First-principles data

MN12-L gives CaAg2La [Fm-3m] (on the lattice of CaMg2La) a DOS within ~0.2 eV of E$_F$ of 0.910 states/eV per atom and a mean Fermi velocity ⟨v$_F$⟩ of 3.914 10⁵ m/s.

DFT (r2SCAN) gives BaCuZn2 [Cmcm] (+1.5% uniaxial strain along [100]) a DOS within ~0.2 eV of E$_F$ of 0.483 states/eV per atom, an E(ε) − E(0) of 1.224 meV atom⁻¹ and a longitudinal stress in uniaxial tension (+) or compression (−) of 0.855 GPa.

DFT (r2SCAN) predicts that Hf2GeN [P63/mmc] (-1.2% biaxial strain in the (0001) plane) has a DOS within ~0.2 eV of E$_F$ of 0.327 states/eV per atom, an E(ε) − E(0) of 2.881 meV atom⁻¹ and an average of the two in-plane principal stresses (tension taken as positive) of -2.566 GPa.

rMS-RPBEl predicts that Sn$_2$NiAgPd [P3m1, No. 156] has a DOS within ~0.2 eV of E$_F$ of 0.336 states/eV per atom.

DFT-PBEsol predicts that WV$_4$Zr [F$\bar{4}$3m, No. 216] has a DOS within ~0.2 eV of E$_F$ of 1.445 states/eV per atom, a Hill-averaged shear modulus G$_H$ of 29.15 GPa, a Young's modulus (Voigt–Reuss–Hill average) of 83.36 GPa, a C$_{11}$ of 230.4 GPa, a C$_{12}$ of 182.4 GPa and a C$_{44}$ of 33.19 GPa.

GAM gives YCa$_3$ [Cmmm, No. 65] (at 2 GPa) a DOS within ~0.2 eV of E$_F$ of 1.747 states/eV per atom and a mean Fermi velocity ⟨v$_F$⟩ of 1.786 10⁵ m/s.

SG4 predicts that AuOs$_2$Y$_3$ [P4/mmm, No. 123] has a DOS within ~0.2 eV of E$_F$ of 0.469 states/eV per atom, a Hill-averaged shear modulus G$_H$ of 50.55 GPa, a Young's modulus (Voigt–Reuss–Hill average) of 133.2 GPa, a C$_{11}$ of 205.1 GPa, a C$_{12}$ of 65.50 GPa and a C$_{13}$ of 98.93 GPa.

hybrid DFT (HSE06) gives the (100) face of CrNb$_2$TaN$_2$ [P4/nmm, No. 129] (6.1 Å film) a DOS within ~0.2 eV of E$_F$ of 0.583 states/eV per atom.

AM05 gives In$_3$MgBa [I$\bar{4}$m2, No. 119] (+1.5% uniaxial strain along [100]) a DOS within ~0.2 eV of E$_F$ of 0.335 states/eV per atom, an E(ε) − E(0) of 1.148 meV atom⁻¹ and a longitudinal stress in uniaxial tension (+) or compression (−) of 0.835 GPa.

hybrid DFT (HSE06) gives MoCr$_3$Nb$_2$ [R$\bar{3}$m, No. 166] (+0.5% biaxial strain in the (0001) plane) a DOS within ~0.2 eV of E$_F$ of 0.589 states/eV per atom, an E(ε) − E(0) of 0.800 meV atom⁻¹ and an average of the two in-plane principal stresses (tension taken as positive) of 1.681 GPa.

DFT (r2SCAN) predicts that Fe5Zn [Cmmm] has a DOS within ~0.2 eV of E$_F$ of 0.432 states/eV per atom, a spin polarization near E$_F$ of -27.72 % and a maximum site-projected spin moment of 2.717 μB.

hybrid DFT (HSE06) gives SnGa$_5$ [Cmmm, No. 65] (remark: doubtful: it relaxed to a cell whose proportions differ from the given one's by over 8%) a DOS within ~0.2 eV of E$_F$ of 0.290 states/eV per atom.

hybrid DFT (HSE06) gives Ti$_3$Se$_2$ [I4/mmm, No. 139] (on the lattice of Hf3Se2) a DOS within ~0.2 eV of E$_F$ of 0.357 states/eV per atom.

DFT-PBEsol predicts that MoIrRu3Ni3 [P-4m2] (remark: doubtful) has a DOS within ~0.2 eV of E$_F$ of 1.164 states/eV per atom.

DFT (r2SCAN) predicts that Au$_3$SrBa [Amm2, No. 38] (at 4 GPa) has a DOS within ~0.2 eV of E$_F$ of 0.406 states/eV per atom.

DFT-PBEsol gives A15 Mo3Sn [Pm-3n] (-1.6% biaxial strain in the (110) plane) a DOS within ~0.2 eV of E$_F$ of 0.587 states/eV per atom, an E(ε) − E(0) of 10.76 meV atom⁻¹ and an average of the two in-plane principal stresses (tension taken as positive) of -6.740 GPa.

hybrid DFT (HSE06) gives AgNaK$_2$F$_6$ [Fm$\bar{3}$m, No. 225] (remark: doubtful: a missing or small moment may come from starting with too little spin, or none) a DOS within ~0.2 eV of E$_F$ of 0.836 states/eV per atom.

HSE03 predicts that WCs$_2$Br$_6$ [Fm$\bar{3}$m, No. 225] has a DOS within ~0.2 eV of E$_F$ of 1.322 states/eV per atom.

DFT (r2SCAN) gives InPt$_2$ [P6$_3$/mmc, No. 194] (at 15 GPa) a DOS within ~0.2 eV of E$_F$ of 0.249 states/eV per atom.

DFT (LDA) predicts that NiTaSi [P$\bar{6}$m2, No. 187] has a DOS within ~0.2 eV of E$_F$ of 0.503 states/eV per atom and a mean Fermi velocity ⟨v$_F$⟩ of 2.620 10⁵ m/s.

r²SCAN+D3(BJ) gives MoZrS$_4$ [Pm, No. 6] (+3% biaxial strain in the (001) plane) a DOS within ~0.2 eV of E$_F$ of 0.620 states/eV per atom, an E(ε) − E(0) of 23.36 meV atom⁻¹ and an average of the two in-plane principal stresses (tension taken as positive) of 6.012 GPa.

DFT (r2SCAN) predicts that infinite-layer CuSrO$_2$ has a DOS within ~0.2 eV of E$_F$ of 0.175 states/eV per atom and a mean Fermi velocity ⟨v$_F$⟩ of 6.883 10⁵ m/s.

DFT (r2SCAN) gives HfTi$_2$CrN$_4$ [R3m, No. 160] a DOS within ~0.2 eV of E$_F$ of 0.304 states/eV per atom, a spin polarization near E$_F$ of -15.46 % and a maximum site-projected spin moment of 2.598 μB.

mBEEF predicts that Ag3In [I4/mmm] has a DOS within ~0.2 eV of E$_F$ of 0.280 states/eV per atom and a mean Fermi velocity ⟨v$_F$⟩ of 13.32 10⁵ m/s.